Simulation summary

Calculations on Ca$_{4}$Au$_{5}$Ge$_{3}$ (Pm, #6) with r2SCAN, for the best-conducting or the mean polarisation (remark: above a zero of ε1 at 1.59 eV that is too damped to count) yield a lowest plasmon energy for the most conductive or the average polarisation of 12.57 eV.

Calculations on Sr$_{2}$La$_{4}$Bi$_{3}$O$_{4}$Te (P4/mmm, #123) with r2SCAN, for the best-conducting or the mean polarisation yield a lowest plasmon energy for the most conductive or the average polarisation of 1.97 eV.

With r2SCAN, for the best-conducting or the mean polarisation, we obtain for Li$_{2}$MgGe$_{3}$ (Cmcm, #63) (wavelength: 633, thickness: 10) (remark: above a zero of ε1 at 1.75 eV that is too damped to count) a lowest plasmon energy for the most conductive or the average polarisation of 14.95 eV.

Calculations on Ba2RhCd (P21/m) with r2SCAN, for the best-conducting or the mean polarisation (remark: above a zero of ε1 at 0.81 eV that is too damped to count) yield a lowest plasmon energy for the most conductive or the average polarisation of 8.19 eV.

With r2SCAN, for the best-conducting or the mean polarisation, we obtain for Hg$_{2}$Tl$_{3}$ (I$\bar{4}$3d, #220) (remark: above a zero of ε1 at 0.17 eV that is too damped to count) a lowest plasmon energy for the most conductive or the average polarisation of 9.57 eV.